First-principles data

formula; space group; functional; result; measured
face-centered cubic Pd; -; r2SCAN meta-GGA; "T_Curie 446 K; mean-field ordering temperature 522 K; Weiss temperature θW 522 K; spin wave (SW) bandwidth WSW 883 meV"; Curie-Weiss temperature -228 K (fcc, from high-temperature Curie-Weiss fit)
calcite-type BO3V; -; r2SCAN+U; "T_Curie 57 K; mean-field ordering temperature 79 K; Weiss temperature θW 79 K; spin wave (SW) bandwidth WSW 43 meV; spin stiffness D 43 meV Å²; exchange stiffness 0.77 pJ/m"; Curie temperature 32.5 K (calcite type)
F6VZn; C2/m, monoclinic; r2SCAN+U; "T_Curie 2.1 K; mean-field ordering temperature 2.8 K; Weiss temperature θW 2.8 K; spin wave (SW) bandwidth WSW 2.5 meV; spin stiffness D 5.9 meV Å²; exchange stiffness 0.02 pJ/m"; -
CrO6VZr; P42nm, tetragonal; r2SCAN+U; "T_Curie 39 K; mean-field ordering temperature 49 K; Weiss temperature θW 49 K; spin wave (SW) bandwidth WSW 14 meV; spin stiffness D 42 meV Å²; exchange stiffness 0.52 pJ/m"; -
CrO(AsO4); P21/c; r2SCAN+U+rVV10; "T_Curie 22 K; mean-field ordering temperature 30 K; Weiss temperature θW 30 K; spin wave (SW) bandwidth WSW 25 meV; spin stiffness D 48 meV Å²; exchange stiffness 0.25 pJ/m"; -
F3Pt; R-3, rhombohedral; r2SCAN meta-GGA; "T_Curie 48 K; mean-field ordering temperature 56 K; Weiss temperature θW 56 K; spin wave (SW) bandwidth WSW 25 meV; spin stiffness D 97 meV Å²; exchange stiffness 0.73 pJ/m"; Curie temperature 16 K (LiSbF6 type, magnetization), Curie-Weiss temperature 18 K (LiSbF6 type)
Cs5Fe3O6; P212121, orthorhombic; r2SCAN meta-GGA; "T_Curie 459 K; mean-field ordering temperature 1030 K; Weiss temperature θW -981 K; spin wave (SW) bandwidth WSW 165 meV; spin stiffness D 768 meV Å²; exchange stiffness 2.9 pJ/m"; -
K4O5Re; I4, tetragonal; r2SCAN meta-GGA; "T_Curie 6.2 K; mean-field ordering temperature 7.8 K; Weiss temperature θW 7.8 K; spin wave (SW) bandwidth WSW 5.8 meV; spin stiffness D 27 meV Å²; exchange stiffness 0.06 pJ/m"; -
CrHfO6Pt; P42nm, tetragonal; r2SCAN meta-GGA; "T_Curie 70 K; mean-field ordering temperature 97 K; Weiss temperature θW 97 K; spin wave (SW) bandwidth WSW 55 meV; spin stiffness D 87 meV Å²; exchange stiffness 0.71 pJ/m"; -
EuO8ThV2; I-4m2, tetragonal; r2SCAN+U; "T_Curie 5.2 K; mean-field ordering temperature 6.5 K; Weiss temperature θW 6.5 K; spin stiffness D 3.3 meV Å²; exchange stiffness 0.05 pJ/m"; -
Ca3Mn5Cl16; Cm; r2SCAN+U+rVV10; "T_Curie 24 K; mean-field ordering temperature 45 K; Weiss temperature θW -28 K; spin wave (SW) bandwidth WSW 6.2 meV; spin stiffness D 53 meV Å²; exchange stiffness 0.18 pJ/m"; -
AlCa2MoO6; P21/c, monoclinic; r2SCAN+U; "T_Curie 31 K; mean-field ordering temperature 40 K; Weiss temperature θW 40 K; spin wave (SW) bandwidth WSW 38 meV; spin stiffness D 94 meV Å²; exchange stiffness 0.34 pJ/m"; -
CrF2; P21/c, monoclinic; r2SCAN+U; "T_Curie 32 K; mean-field ordering temperature 47 K; Weiss temperature θW 47 K; spin wave (SW) bandwidth WSW 12 meV; spin stiffness D 11 meV Å²; exchange stiffness 0.47 pJ/m"; -
eta-CFe6W6; -; r2SCAN meta-GGA; "T_Curie 848 K; mean-field ordering temperature 1210 K; Weiss temperature θW 1190 K; spin wave (SW) bandwidth WSW 384 meV"; Curie-Weiss temperature 28 K (η-carbide type, Curie-Weiss susceptibility fit)
Mn4O7; P-1; r2SCAN+U; "T_Curie 115 K; mean-field ordering temperature 242 K; Weiss temperature θW 202 K; spin wave (SW) bandwidth WSW 69 meV; spin stiffness D 25 meV Å²; exchange stiffness 1.3 pJ/m"; -
CuNi; I41/amd, tetragonal; r2SCAN meta-GGA; "T_Curie 167 K; mean-field ordering temperature 258 K; Weiss temperature θW 258 K; spin wave (SW) bandwidth WSW 573 meV"; -
Ac3Ga2MnO9; C2/m, monoclinic; r2SCAN+U; "T_Curie 18 K; mean-field ordering temperature 41 K; Weiss temperature θW 41 K; spin wave (SW) bandwidth WSW 12 meV; spin stiffness D 9.3 meV Å²; exchange stiffness 0.08 pJ/m"; -
HfNi4Rh; F-43m; r2SCAN meta-GGA; "T_Curie 247 K; mean-field ordering temperature 321 K; Weiss temperature θW 321 K; spin wave (SW) bandwidth WSW 612 meV"; -
RbBaMnS4; P21/m; r2SCAN+rVV10; "T_Curie 22 K; mean-field ordering temperature 39 K; Weiss temperature θW 39 K; spin wave (SW) bandwidth WSW 24 meV; spin stiffness D 17 meV Å²; exchange stiffness 0.07 pJ/m"; -
Mn3PtTi4; Pmmm, orthorhombic; r2SCAN meta-GGA; "T_Curie 521 K; mean-field ordering temperature 622 K; Weiss temperature θW 619 K"; -
CaFe3O12Ti4; Im-3, cubic; r2SCAN+U; "T_Curie 4.3 K; mean-field ordering temperature 6.0 K; Weiss temperature θW 6.0 K; spin wave (SW) bandwidth WSW 1.8 meV; spin stiffness D 2.6 meV Å²; exchange stiffness 0.06 pJ/m"; -
In2CrF8; C2/m; r2SCAN+U; "T_Curie 5.9 K; mean-field ordering temperature 7.7 K; Weiss temperature θW 7.7 K; spin wave (SW) bandwidth WSW 1.9 meV; spin stiffness D 5.5 meV Å²; exchange stiffness 0.06 pJ/m"; -
Cr4MgMnSe8; F-43m, cubic; r2SCAN meta-GGA; "T_Curie 186 K; mean-field ordering temperature 289 K; Weiss temperature θW 251 K; spin wave (SW) bandwidth WSW 76 meV; spin stiffness D 70 meV Å²; exchange stiffness 1.6 pJ/m"; -
huntite-type B4Cr3GdO12; -; r2SCAN+U; "T_Curie 22 K; mean-field ordering temperature 27 K; Weiss temperature θW 18 K; spin wave (SW) bandwidth WSW 8.2 meV; spin stiffness D 13 meV Å²; exchange stiffness 0.43 pJ/m"; -